Task: estimate the PBE result for triclinic SiGeTeS3 (P1) ((1,1) superlattice).
Answer: mean interatomic distance between germanium and its 3 nearest neighbouring atoms 2.278 angstrom